Simulation summary

## CuCrO4 in Cmcm
BEEF-vdW results
remark: other calculations of this phase find no net moment
net magnetic moment: 1.00 μB per formula unit

## MnCuSrTe3 in P2_1/m
HSE06 results
net magnetic moment: 4.14 μB per formula unit

## PtCo2NiIrAl5 in Cm
PBEsol results
remark: another spin order may be lower
net magnetic moment: 0.87 μB per formula unit

## Rb2Cd(SeO3)2 in R-3m
HSE06 results
net magnetic moment: 0.00 μB per formula unit

## La15MoO16Se4S8 in Pmm2
r2SCAN results
net magnetic moment: 0.00 μB per formula unit

## NiK2H5 in P4/mmm
r2SCAN results
net magnetic moment: 0.00 μB per formula unit

## PdNiTl in Pnma
PBE results
net magnetic moment: 0.00 μB per formula unit

## Cd3Hg2 in P-3m1
r2SCAN+rVV10 results
net magnetic moment: 0.00 μB per formula unit